First-principles data

[DFT (PBEsol)] cubic CdScPdNi in P4̄3m, #215: conventional cell volume (16 atoms) = 255.4 Å³
[r2SCAN+D3(BJ)] rhombohedral NbS₂ in R3̄m, #166: conventional cell volume (hexagonal axes, Z = 3) = 178.3 Å³, volume per atom = 19.82 Å³
[DFT (PBEsol)] Ga2Al5Sb7 in R3m: conventional cell volume (hexagonal axes) = 1218 Å³, number of atoms in the cell = 42, volume per atom = 29.00 Å³
[PBEsol+D3] orthorhombic ordered MgSe₀.₅Te₀.₅ in Pmn2₁, #31: conventional cell volume (8 atoms) = 233.5 Å³, volume per atom = 29.19 Å³
[SOGGA] monoclinic Sc₂InAl₂GaN₆ in Pm, #6: conventional cell volume = 121.6 Å³, number of formula units Z = 1, volume per atom = 10.14 Å³
[r2SCAN+D3(BJ)] HgWO4 in C2/c: conventional cell volume (24 atoms) = 323.2 Å³, volume per atom = 13.47 Å³
[DFT (PBEsol)] orthorhombic Ca₃MgPd₃ in Cmcm, #63: conventional cell volume = 626.4 Å³, number of atoms in the cell = 28
[r2SCAN meta-GGA] tetragonal Mg₅NiPd₂In₂ in P4/mbm, #127: conventional cell volume = 374.2 Å³, number of atoms in the cell = 20
[DFT-LDA] zincblende ZnSe in F4̄3m, #216: conventional cell volume = 172.3 Å³, number of atoms in the cell = 8
[DFT (PBEsol)] ZrTi3O8 in P2/m: conventional cell volume = 131.2 Å³, number of atoms in the cell = 12
[MACE-MPA-0 (machine-learned potential)] Ti4CN3 in C2/m: conventional cell volume = 154.2 Å³, number of formula units Z = 2
[r2SCAN meta-GGA] tetragonal KMgBi in P4/nmm, #129: conventional cell volume (6 atoms) = 201.9 Å³, volume per atom = 33.65 Å³
[r2SCAN meta-GGA] rhombohedral Sr₂NiSi in R3m, #160: conventional cell volume (hexagonal axes) = 366.6 Å³, number of formula units Z = 3
[PBE+D3(BJ)] monoclinic In₂GaSe₃ in C2/m, #12: conventional cell volume (Z = 4) = 596.2 Å³, volume per atom = 24.84 Å³
[r2SCAN meta-GGA] orthorhombic Li₆NI₂F in Pmmn, #59: conventional cell volume (Z = 2) = 351.2 Å³
[WC] La3ZnCd in Cmcm: conventional cell volume (20 atoms) = 568.5 Å³, volume per atom = 28.42 Å³